r2SCAN+rVV10 gives CsCuAs [C2/m] an incompressibility of 25 GPa.

r2SCAN+rVV10 gives cubic germanium [I-43m, #217] an incompressibility of 66 GPa. Measurements on Ge (Fd-3m) find a bulk modulus of 77 GPa (experimental reference value).

r2SCAN predicts that ScPtGe [Pnma] has an incompressibility of 148 GPa.

BEEF-vdW gives hexagonal ZnKP [P-6m2, #187] an incompressibility of 36 GPa.

r2SCAN+U predicts that tetragonal Ni3Nd4O8 [I4/mmm, #139] has an incompressibility of 151 GPa.

r2SCAN predicts that SmPtGa [Pnma] has an incompressibility of 116 GPa.

PET-OMat-S+D3(BJ) (machine-learned potential) predicts that Rb2Se5 [C2/m] has an incompressibility of 20 GPa.

r2SCAN+U predicts that monoclinic Co2P5O16 [P2/c, #13] has an incompressibility of 51 GPa.

r2SCAN gives monoclinic Al2Zn12Ni15As2 [P2/m, #10] an incompressibility of 161 GPa.

LDA gives trigonal AlPGeS [P3m1, #156] an incompressibility of 35 GPa.

r2SCAN gives rhombohedral Ir6Ta7 [R-3m, #166] an incompressibility of 284 GPa.

r2SCAN gives tetragonal Zn2Cd2MgS5 [I-4m2, #119] an incompressibility of 67 GPa.

PBEsol predicts that trigonal Rb2CsAt3 [P-3m1, #164] has an incompressibility of 10 GPa.

r2SCAN gives monoclinic Al2PdSr2 [C2/c, #15] an incompressibility of 42 GPa.

PET-OMat-S (machine-learned potential) predicts that Lu3CoO [R-3c] has an incompressibility of 91 GPa.

r2SCAN predicts that hexagonal In2PtZr6 [P-62m, #189] has an incompressibility of 106 GPa.

SevenNet-0 (machine-learned potential) gives hexagonal Zn4NiCa [P-6m2, #187] an incompressibility of 66 GPa.

r2SCAN predicts that orthorhombic Al6Ru5Mn [Cmmm, #65] has an incompressibility of 195 GPa.

r2SCAN+U+rVV10 predicts that monoclinic cesium dititanate [C2/m, #12] has an incompressibility of 65 GPa.

r2SCAN predicts that trigonal Ba21OSe6S8F12 [P31m, #157] has an incompressibility of 45 GPa.

rVV10 gives rhombohedral Ba3Sb2S4Te2 [R-3m, #166] an incompressibility of 40 GPa.

r2SCAN+D4 gives orthorhombic TiSBr [Pmmn, #59] an incompressibility of 26 GPa.

r2SCAN predicts that hexagonal GaCu3CdMg [P63mc, #186] has an incompressibility of 107 GPa.

r2SCAN+rVV10 predicts that tetragonal Bi4TiHf [I422, #97] has an incompressibility of 83 GPa.